DFT results

* Hf3NiRu2GaAl2 (Amm2, #38): r²SCAN nearest neighbours (Ni–Al) 2.44 Å, nearest neighbours (Ni–Ga) 2.46 Å, nearest neighbours (Ru–Al) 2.69 Å, nearest neighbours (Hf–Ru) 2.73 Å
* LaYCu2GeSi (P3m1): r²SCAN width of hyperbolic range 0.00 eV, mean interband ε2 from 800 to 2500 nm 26
* Ba3Al(BO3)3 (R-3), Mg on Al's site, site 3a at 0 0 0, in the growth that favours it most: r²SCAN with HSE06 band edges (remark: further charges may be stable) formation energy with Fermi level in mid gap -0.84 eV
* As2S3 (Pnma), on the lattice of Sb2S3: PET-OMat-S+D3(BJ) (machine-learned potential) lowest optical phonon at the zone centre (negative if imaginary) -72.44 cm⁻¹
* Sm4AlS2 (Cmcm, #63): r²SCAN+rVV10 volume 26 Å³ per atom
* YZrZn (Cmcm, #63): r²SCAN field gradient Vzz (Zn) -0.88 ×10²¹ V/m², field gradient's asymmetry (Zn) 0.43, quadrupole coupling size (Zn) 2.59 MHz, highest NQR line (Zn) 0.751 MHz
* CeBiO2Te (P2_1/m, #11): optPBE-vdW net moment 0.2 μB per atom
* Fe3Cl8 (C2/m, #12): r²SCAN+U+rVV10 shifted to the HSE06 gap refractive index at 589 nm (along b) 1.90, refractive index at 589 nm (at 27° from c) 2.08, refractive index at 589 nm (at 24° from a) 2.20
* Imm2 Cu2GeTe3(010) on P63mc CdS(11-20): r²SCAN+rVV10 with HSE06 band edges (remark: this method failed a lab check: a barrier's change between two metals on one substrate) electron barrier 0.397 eV, hole barrier 1.79 eV
* magnesium orthotellurate (R-3, #148): r²SCAN energy of formation -2.3 eV per atom
* ZrPd2 (I4/mmm, #139), neutral missing palladium atom, periodic cell with 27 atoms: PBEsol mean outward shift of the defect site's first shell of neighbours -0.012 Å, largest shift of a host atom 0.087 Å
* AgAsTeO6 (P-31c, #163), substitutional molybdenum impurity at the arsenic site, at the chemical potentials of the host's decomposition phases: r²SCAN with HSE06 band edges formation energy with Fermi level in mid gap 1.32 eV
* CaCoTeO6 (Cc, #9): HSE06 theoretical band gap 2.9 eV
* Zr3Nb2Sn3 (P6_3/mcm, #193), substitutional cadmium impurity at the tin site, 1-in-12 replacement: r²SCAN lattice constant a 8.367 Å, lattice constant c 5.623 Å, mean distance from the doped site to its 11 nearest neighbours 3.014 Å, change in volume per atom -0.114 %
* TlInSe2(110) grown on CsCuO(110): r²SCAN+rVV10 work of separation 0.485 J/m², shortest distance across 2.60 Å, interface dipole 1.61 eV
* Ca2Cu2As3 (Cmcm, #63): r²SCAN plasma frequency 2.67 eV, rms Fermi velocity 4.08 ×10⁵ m/s, resistivity times mean free path 30.0 ×10⁻¹⁶ Ω m², lowest plasma frequency 1.57 eV, highest plasma frequency 3.83 eV, resistivity times mean free path along best axis 15.7 ×10⁻¹⁶ Ω m²